DFT results

Task: estimate the r²SCAN result for CaAg3In2 in C2/m.
Answer: second-order elastic constant C11 90.9 GPa, second-order elastic constant C12 50.3 GPa, second-order elastic constant C13 57.3 GPa, second-order elastic constant C22 105 GPa, second-order elastic constant C23 37.3 GPa and second-order elastic constant C33 95.1 GPa

Task: estimate the HSE result for the (11-20) surface of K2AgAuTe2 in P-6m2 (7.0 Å film).
Answer: theoretical band gap Eg 2.23 eV

Q: What does r2SCAN+rVV10 with HSE06 band edges give for a niobium vacancy defect in Cl2 Nb1 Se2 in P-1 (remark: further charges may be stable)?
A: The N_unpaired (q = -1) is 0.00 and the N_unpaired (q = -2) is 1.

Q: What does r²SCAN give for CrPt6Sn in P4/mmm?
A: The asymmetry parameter of the electric field gradient at Cr is 0.00, the zz component of the Sn electric-field-gradient tensor in its principal axis system is 0.99 ×10²¹ V/m² and the asymmetry parameter of the electric field gradient at Sn is 0.00.

Q: What does r2SCAN+rVV10 give for scandium oxide (110) [Ia-3] deposited on lutetium oxide (110) [Ia-3]?
A: The work of separation W_sep is 3.33 J/m2, the minimum interfacial distance is 2.08 Å and the dipole potential step across the interface is 0.74 eV.

Q: What does HSE give for a platinum dopant on an iridium site in Ir1 V3 Zr2 in R-3m (doped with 12.5% platinum) (remark: doubtful: the average over energy may be far from the value at the Fermi level itself, and can even change the other way)?
A: The DOS within ~0.4 eV of EF is 0.446 states/eV per atom.

Task: estimate the vdW-DF-C09 result for the (100) surface of WFePt2 in I4/mmm (7.5 Å film).
Answer: work function Φ 4.83 eV

Task: estimate the r²SCAN result for Bi6 Ca1 In3 Sr2 in C2/m ([001], [010] shear strain component = +4.5%).
Answer: lowest optical phonon frequency at Γ (imaginary shown as negative) 14.93 1/cm

Task: estimate the r2SCAN+U and HSE06 result for Cu2 Ni1 O5 Si1 in C2/m.
Answer: electronic part of the relative permittivity (εel) 3.63, ionic contribution to the dielectric constant 4.11, refraction index 1.90, optical birefringence 0.082, optical reflectivity at photon energies below Eg 0.097 and electronic polarisability 11.3 Å³ per formula unit

Q: What does r2SCAN+rVV10 give for sodium fluoride (100) [Fm-3m] deposited on tungsten trioxide (001) [P4/nmm]?
A: The work of separation W_sep is 0.139 J/m2, the minimum interfacial distance is 2.70 Å and the dipole potential step across the interface is 0.132 eV.

Q: What does r²SCAN give for La4InSi3 in Pmm2?
A: The (ρλ)_max (worst transport axis) is 71.3 ×10⁻¹⁶ Ω m² and the current spin polarization is 1 %.

Q: What does r²SCAN give for Pt8 V2 W1 in C2/m?
A: The unsigned on-site spin magnetic moment (V, w/ SOC) is 1.26 Bohr magnetons.